compound, space group, method, result
CaSnO3, I4/mcm, HSE06 hybrid DFT, unit cell volume (Z = 4) 249.8 Å³
NiAs-type VS, -, SevenNet-0 (machine-learned potential), unit cell volume (Z = 2) 53.17 Å³; volume per atom 13.29 Å³
TiMo3N2, Imm2, DFT-LDA, unit cell volume (Z = 2) 138.2 Å³
In2GaAlAs4, #156, r2SCAN meta-GGA, unit cell volume 204.8 Å³; number of formula units Z 1
GaGeS, #12, rev-vdW-DF2, unit cell volume 271.8 Å³; number of atoms in the cell 12
Cr3O5, #12, r2SCAN+U, unit cell volume (16 atoms) 171.4 Å³
PtS, P42/m, GFN1-xTB (tight binding), unit cell volume (Z = 8) 284.6 Å³
Hf3VC4, #221, MS-PBEl, unit cell volume 93.14 Å³; number of atoms in the cell 8
Sr2MnGeSe5, #36, r2SCAN+rVV10, unit cell volume (Z = 4) 927.0 Å³; volume per atom 25.75 Å³
ordered Ge0.25Si0.75O2, #47, rigid-ion Morse (force field), unit cell volume 103.4 Å³; number of atoms in the cell 12; volume per atom 8.613 Å³
epsilon-TaN, #189, DFT (PBE), unit cell volume 69.05 Å³; number of atoms in the cell 6; volume per atom 11.51 Å³
Y24Al7WO48, #1, r2SCAN meta-GGA, unit cell volume 1052 Å³; number of formula units Z 1